Computed values

r²SCAN predicts that MoLa2O6 [No. 142] has a volume of the conventional unit cell of 1081 Å³, a number of atoms in the cell of 72 and a volume per atom of 15.01 Å³. GGA-PBEsol gives Ti4CO [I41md] a volume of the conventional unit cell (24 atoms) of 296.1 Å³ and a volume per atom of 12.34 Å³. GGA-PBEsol gives VNbTaCN2 [No. 6] a volume of the conventional unit cell (Z = 2) of 128.2 Å³. r²SCAN gives AlIn2 [No. 2] a volume of the conventional unit cell (Z = 24) of 1666 Å³ and a volume per atom of 23.14 Å³. r²SCAN predicts that Zr5Ni4Al [P4/m] has a volume of the conventional unit cell (10 atoms) of 170.0 Å³. r²SCAN predicts that Be2W2C3 [No. 194] has a volume of the conventional unit cell (Z = 2) of 122.2 Å³. r²SCAN gives Ac2LiHS3 [No. 71] a volume of the conventional unit cell of 300.6 Å³ and a number of formula units Z of 2. GGA-PBEsol gives Zn3CdMg2O6 [No. 156] a volume of the conventional unit cell (Z = 1) of 150.4 Å³ and a volume per atom of 12.53 Å³. r²SCAN+rVV10 gives Ag2IrBa8 [No. 12] a volume of the conventional unit cell (22 atoms) of 1096 Å³. Stillinger-Weber (force field) predicts that Cd3HgS2Te2 [No. 156] has a volume of the conventional unit cell of 232.5 Å³, a number of formula units Z of 1 and a volume per atom of 29.06 Å³. GGA-PBE predicts that NiAs-type NbS [P63/mmc] has a volume of the conventional unit cell (Z = 2) of 62.56 Å³. vdW-DF3-opt2 gives In(OH)3 [R-3] a volume of the conventional unit cell (hexagonal axes) of 761.0 Å³ and a number of atoms in the cell of 84.